First-principles data

PbMg₄SeTe₄ in I4/mmm by DFT (LDA) -> harmonic average of the effective mass of holes over crystal directions 0.314 m₀
SrGaSiH in P3m1, biaxial ε_∥ = -2.4%, (101̄0) plane by MS2 (remark: doubtful) -> harmonic average of the effective mass of holes over crystal directions 0.595 m₀
Au3TeSe3Br in R3m by DFT-PBEsol -> harmonic average of the effective mass of holes over crystal directions 0.967 m₀
CoAu₃C₆N₆ in P3̄1m by MS1 -> harmonic average of the effective mass of holes over crystal directions 0.950 m₀
Al₂SeS in R3m by r²SCAN+rVV10 -> harmonic average of the effective mass of holes over crystal directions 0.587 m₀
Ca₃GeO₅ in P4̄3m, (001) biaxial strain, ε_∥ = -1.5%, ε_⊥ = 0 by DFT-HSE06 (remark: doubtful) -> harmonic average of the effective mass of holes over crystal directions 1.954 m₀
tetragonal hafnia, -1.6% [110] uniaxial strain by DFT-r2SCAN (remark: doubtful) -> harmonic average of the effective mass of holes over crystal directions 1.193 m₀
Pb₂Zn₄S₅Se in R3m by DFT (LDA) -> harmonic average of the effective mass of holes over crystal directions 0.498 m₀